Cd₂PbSeTe₂ (space group #156) was studied in PBEsol, where its average volume per atom equals 35.4 Å3/atom.

Within r²SCAN+U, YCr₄Cm₃O₁₂ (space group #6) is found to have an E_above_hull of 2 meV per atom, a crystal density of 8.99 g/cm³, a M_tot of 7 μB per formula unit and a spin-orbit-corrected formation energy per atom of -3.092 eV per atom.

Within r2SCAN, AlAu₂InLa (space group #129) is found to have an intensity reflection coefficient at 450 nm of 38 %, an intensity reflection coefficient at 550 nm of 56 %, an intensity reflection coefficient at 633 nm of 56 % and an intensity reflection coefficient at 650 nm of 57 %.

Within PBEsol, Lu2TlF7 (space group Cmmm) (remark: doubtful) is found to have a directionally averaged hole effective mass (harmonic mean) of 4.805 m_e.

A substitutional lanthanum impurity at the strontium site in Bi₂O₂Se₃Sr₂ (space group #12) (in the growth limit that most favours this defect) was studied in r²SCAN with HSE06 band edges, where its ΔHf (EF = E_VBM + Eg/2) equals 0.24 eV.

C₆H₄O₄N₂·H₂O (space group #2) was studied in r²SCAN+rVV10, where its G equals 13 GPa and its modulus of elasticity in tension equals 32 GPa.

Within r²SCAN+U, O₄SeV (space group #14) is found to have a G of 34.4 GPa, a modulus of elasticity in tension of 86.9 GPa, a Poisson's ratio (μ) of 0.26, a crystal density of 4.16 g/cm³, an inverse volume compressibility of 47.4 GPa and an elastic anisotropy index Aᵁ of 4.6.

Within r2SCAN, AgAl₄Ga₃La₂ (space group #115) is found to have an imaginary part of the dielectric constant due to interband transitions at 0.5 eV of 73, an imaginary part of the dielectric constant due to interband transitions at 0.75 eV of 52, an imaginary part of the dielectric constant due to interband transitions at 1 eV of 49, an imaginary part of the dielectric constant due to interband transitions at 1.25 eV of 40, an imaginary part of the dielectric constant due to interband transitions at 1.5 eV of 33 and an imaginary part of the dielectric constant due to interband transitions at 2 eV of 28.

Within r²SCAN+rVV10 with HSE06 band edges, a cadmium antisite on the tellurium site in wurtzite CdTe (space group #186) (in the growth limit that most favours this defect) is found to have a ΔHf (EF = E_VBM + Eg/2) of 2.08 eV.

Ag₂PuRb₂Se₄ (space group #12) was studied in r²SCAN+rVV10, where its m*h,b equals 0.44 m_e and its mh* (∥ a) equals 4.3 m_e.

In2BP3 (space group I-4m2) was studied in PET-MAD-S 1.6 (machine-learned potential), where its Voigt–Reuss–Hill shear modulus equals 42.21 GPa, its VRH Young's modulus equals 108.8 GPa, its elastic modulus C11 equals 138.2 GPa, its elastic modulus C12 equals 42.98 GPa, its elastic modulus C13 equals 64.77 GPa and its elastic modulus C33 equals 159.9 GPa.

The (11-20) surface of Ba₃C₃CoN₃ (space group #176) (outermost layer N, subsurface Ba, CN and Ba, from the bulk band edges) was studied in HSE06, where its surface ionisation energy equals 2.04 eV.

Within r²SCAN+rVV10, AsGaSe₅Sr₂ (space group #36) (remark: has imaginary modes) is found to have a most negative vibrational frequency of the lattice of -83 cm-1, a high-frequency edge of the phonon DOS of 284 cm-1 and a maximum ωLO(Γ) of 284 cm-1.

Within MACE-MPA-0 (machine-learned potential), C₇Nb₃Ta₄ (space group #166) is found to have a Voigt–Reuss–Hill shear modulus of 200.6 GPa, a VRH Young's modulus of 508.2 GPa, an elastic modulus C11 of 619.1 GPa, an elastic modulus C12 of 217.1 GPa, an elastic modulus C13 of 252.5 GPa and an elastic modulus C33 of 582.8 GPa.

Ca₂MoO₆Zr (space group #2) was studied in r²SCAN+U, where its calculated Eg equals 1.15 eV.

Within r²SCAN with HSE06 band edges, a substitutional oxygen impurity at the phosphorus site in HgP₁₄Pb (space group #62) (position 8d, fractional coordinates 0.14, 0.05, 0.14, growth limit with the lowest E_form for this defect) is found to have a ΔHf (EF = E_VBM + Eg/2) of 1.53 eV.